When hexagonal InMo<sub>3</sub>Te<sub>3</sub> [P6<sub>3</sub>/m] is calculated with r2SCAN+rVV10, the In-projected mean phonon frequency is 39 cm-1, the Mo-projected mean phonon frequency is 209 cm-1 and the Te-projected mean phonon frequency is 107 cm-1.

We ran r2SCAN on rhombohedral cesium hexafluorobismuthate (CsBiF<sub>6</sub>) [R-3] and found that its Cs-projected mean phonon frequency is 58 cm-1, its Bi-projected mean phonon frequency is 148 cm-1 and its F-projected mean phonon frequency is 270 cm-1.

We ran r2SCAN+rVV10 on orthorhombic C<sub>2</sub>HgIKN<sub>2</sub> [Cmcm] and found that its K-projected mean phonon frequency is 96 cm-1, its Hg-projected mean phonon frequency is 68 cm-1, its C-projected mean phonon frequency is 666 cm-1, its N-projected mean phonon frequency is 502 cm-1 and its I-projected mean phonon frequency is 62 cm-1.

We ran r2SCAN+rVV10 on Ba2NiZrS5 [Cmc21] and found that its Ba-projected mean phonon frequency is 93 cm-1, its Ni-projected mean phonon frequency is 166 cm-1, its Zr-projected mean phonon frequency is 141 cm-1 and its S-projected mean phonon frequency is 225 cm-1.